{"compound": "orthorhombic Lu2AsO2", "space_group": "Ibam, no. 72", "method": "r²SCAN", "unit cell volume (40 atoms) [Å³]": 705.2, "volume per atom [Å³]": 17.63}